First-principles data

Within HSE06 hybrid DFT, Mn2B2Si (space group Cmmm) ((001)-plane biaxial strain: -2.4%) is found to have a minimum optical phonon frequency ω_min at the Γ point (imaginary modes negative) of 190.8 1/cm.
Within PET-OMat-S (machine-learned potential), CoSnF6 (space group R-3) is found to have a minimum optical phonon frequency ω_min at the Γ point (imaginary modes negative) of 98.35 1/cm.
Within HSE06 hybrid DFT, pyrite-type SnO2 (ε_[111] = +1%, uniaxial) is found to have a minimum optical phonon frequency ω_min at the Γ point (imaginary modes negative) of 114.5 1/cm.
Within GGA-PBEsol, InKCl3 (space group R3) ((0001)-plane biaxial strain: -1%) is found to have a minimum optical phonon frequency ω_min at the Γ point (imaginary modes negative) of 54.83 1/cm, a mean electronic dielectric constant ε_∞ of 3.569 and a long-wavelength index of refraction (isotropic average) of 1.889.
Within GGA-PBEsol, SrB2C2 (space group I4/mcm) is found to have a minimum optical phonon frequency ω_min at the Γ point (imaginary modes negative) of 143.5 1/cm.
Ga2MgS4 (space group P-42m) was studied in HSE06 hybrid DFT, where its minimum optical phonon frequency ω_min at the Γ point (imaginary modes negative) equals 108.9 1/cm.
Within rVV10, IrSF (space group P3m1) is found to have a minimum optical phonon frequency ω_min at the Γ point (imaginary modes negative) of 221.9 1/cm.
CdGeAsSb (space group Cc) (+2% biaxial (100) strain at constant perpendicular cell length) was studied in r2SCAN meta-GGA, where its minimum optical phonon frequency ω_min at the Γ point (imaginary modes negative) equals 43.93 1/cm.